{"formula": "bismuth vanadium tetraoxide", "sg": "Cmmm, no. 65", "xc": "DFT (PBE)", "cell volume (Z = 2) [Å³]": 157.6}
{"formula": "SrZrSi2O7", "sg": "P21/c, no. 14", "xc": "r2SCAN meta-GGA", "cell volume (44 atoms) [Å³]": 589.2, "volume per atom [Å³]": 13.39}
{"formula": "LaNaO2", "sg": "R-3m, no. 166", "xc": "WC", "cell volume (hexagonal axes, Z = 3) [Å³]": 238.1}
{"formula": "Mg3Zn2CdSe3Te3", "sg": "Cm, no. 8", "xc": "DFT (PBEsol)", "cell volume [Å³]": 674.1, "number of atoms in the cell": 24}